RbLaSe2 (R-3m, No. 166) by DFT (PBEsol) -> lowest ω_opt(Γ) (< 0 if imaginary) 66.28 1/cm, directionally averaged lattice thermal conductivity κL at 300 K 2.468 W/(m·K), basal-plane (⊥ c) lattice thermal conductivity at T = 300 K 2.970 W/(m·K), c-axis lattice thermal conductivity at 300 K 1.465 W/(m·K), Tr(κL)/3 at 300 K with zero isotopic mass variance 2.495 W/(m·K)
BaPt (P63/mmc, No. 194) by r2SCAN meta-GGA -> density 9.05 g cm⁻³, energy above the convex hull of competing phases -43 meV/atom, crystal binding energy relative to isolated atoms 4.75 eV per atom, N(EF) 0.25 per eV per atom
RbAgTiTe3 (P21/m) by r²SCAN+rVV10 -> magnetization M 0.00 μB/atom
GdPd6Bi (P4/mmm, No. 123) by r2SCAN meta-GGA -> density 12.05 g cm⁻³, energy above the convex hull of competing phases 4 meV/atom, crystal binding energy relative to isolated atoms 4.40 eV per atom, N(EF) 0.24 per eV per atom